Computed values

Co$_{2}$TeSe$_{3}$ (C2/m, No. 12) / r2SCAN+rVV10 / energy above hull: 51 meV/atom / cohesive energy: 3.70 eV/atom / states at Fermi level: 0.48 per eV per atom / unenhanced Sommerfeld coefficient: 6.84 mJ/(mol K²) / density: 7.04 g/cm³ / formation energy with spin-orbit coupling: -0.271 eV/atom
Hg3Te2Se (Imm2) / r2SCAN+rVV10 / energy above hull: 14 meV/atom / cohesive energy: 1.83 eV/atom / states at Fermi level: 0.006 per eV per atom / unenhanced Sommerfeld coefficient: 0.078 mJ/(mol K²) / density: 7.91 g/cm³ / formation energy with spin-orbit coupling: -0.195 eV/atom
PuTiI4 (C2/m) / r2SCAN+U+rVV10 / energy above hull: 53 meV/atom / states at Fermi level: 0.41 per eV per atom / unenhanced Sommerfeld coefficient: 5.76 mJ/(mol K²) / density: 5.87 g/cm³ / formation energy with spin-orbit coupling: -1.119 eV/atom
Ba$_{2}$CaPd$_{4}$Bi$_{3}$ (P$\bar{4}$m2, No. 115) / r2SCAN+rVV10 / energy above hull: 31 meV/atom / cohesive energy: 3.97 eV/atom / states at Fermi level: 0.48 per eV per atom / unenhanced Sommerfeld coefficient: 11.4 mJ/(mol K²) / density: 8.68 g/cm³ / formation energy with spin-orbit coupling: -0.726 eV/atom
La$_{4}$Rh$_{7}$Ga$_{6}$ (Im$\bar{3}$m, No. 229) / r²SCAN / energy above hull: 91 meV/atom / cohesive energy: 4.97 eV/atom / states at Fermi level: 0.50 per eV per atom / unenhanced Sommerfeld coefficient: 20.1 mJ/(mol K²) / density: 8.73 g/cm³
Mg$_{6}$Pd$_{3}$Ag (P2$_{1}$/m, No. 11) / r²SCAN / energy above hull: 22 meV/atom / cohesive energy: 3.02 eV/atom / states at Fermi level: 0.32 per eV per atom / unenhanced Sommerfeld coefficient: 7.6 mJ/(mol K²) / density: 5.54 g/cm³
Ba6AgIn5 (Cmmm) / r²SCAN / energy above hull: 54 meV/atom / cohesive energy: 2.73 eV/atom / states at Fermi level: 0.68 per eV per atom / unenhanced Sommerfeld coefficient: 19.1 mJ/(mol K²) / density: 5.48 g/cm³
V$_{6}$Cr$_{5}$Rh (Immm, No. 71) / r²SCAN / energy above hull: 29 meV/atom / cohesive energy: 4.35 eV/atom / states at Fermi level: 0.60 per eV per atom / unenhanced Sommerfeld coefficient: 16.9 mJ/(mol K²) / density: 7.21 g/cm³
Sr$_{3}$Pd$_{8}$Bi (R3m, No. 160) / r²SCAN / energy above hull: 55 meV/atom / cohesive energy: 3.90 eV/atom / states at Fermi level: 0.61 per eV per atom / unenhanced Sommerfeld coefficient: 17.2 mJ/(mol K²) / density: 9.14 g/cm³ / formation energy with spin-orbit coupling: -0.523 eV/atom
NbTe2 (P63/mmc) / r2SCAN+rVV10 / energy above hull: 0.0 meV/atom / cohesive energy: 4.47 eV/atom / states at Fermi level: 0.31 per eV per atom / unenhanced Sommerfeld coefficient: 2.22 mJ/(mol K²) / density: 6.92 g/cm³ / formation energy with spin-orbit coupling: -0.539 eV/atom [measured: NbTe2 (C2/m): Sommerfeld coefficient 3 mJ/(mol K²); NbTe2 (hexagonal): density 7.62 g/cm³]
NbPd$_{8}$Cu$_{2}$ (C2/m, No. 12) / r²SCAN / energy above hull: 21 meV/atom / cohesive energy: 4.51 eV/atom / states at Fermi level: 0.41 per eV per atom / unenhanced Sommerfeld coefficient: 10.6 mJ/(mol K²) / density: 11.13 g/cm³
V7O13 (P-1) / r²SCAN / energy above hull: 1 meV/atom / cohesive energy: 6.14 eV/atom / states at Fermi level: 0.26 per eV per atom / unenhanced Sommerfeld coefficient: 12.4 mJ/(mol K²) / density: 4.72 g/cm³
Rb$_{4}$KU$_{3}$O$_{12}$ (Im$\bar{3}$m, No. 229) / r²SCAN / energy above hull: 30 meV/atom / cohesive energy: 5.52 eV/atom / states at Fermi level: 0.53 per eV per atom / unenhanced Sommerfeld coefficient: 25.2 mJ/(mol K²) / density: 6.17 g/cm³ / formation energy with spin-orbit coupling: -2.850 eV/atom
Ca$_{2}$RhAg (Fm$\bar{3}$m, No. 225) / r²SCAN / energy above hull: 54 meV/atom / cohesive energy: 3.42 eV/atom / states at Fermi level: 0.31 per eV per atom / unenhanced Sommerfeld coefficient: 2.88 mJ/(mol K²) / density: 5.51 g/cm³
Y$_{4}$AlGe$_{3}$ (Pmm2, No. 25) / r²SCAN / energy above hull: 33 meV/atom / cohesive energy: 4.85 eV/atom / states at Fermi level: 0.55 per eV per atom / unenhanced Sommerfeld coefficient: 10.24 mJ/(mol K²) / density: 5.36 g/cm³
NiAu$_{6}$Zn$_{2}$ (C2/m, No. 12) / r²SCAN / energy above hull: 38 meV/atom / cohesive energy: 3.22 eV/atom / states at Fermi level: 0.30 per eV per atom / unenhanced Sommerfeld coefficient: 6.48 mJ/(mol K²) / density: 15.87 g/cm³ / formation energy with spin-orbit coupling: -0.105 eV/atom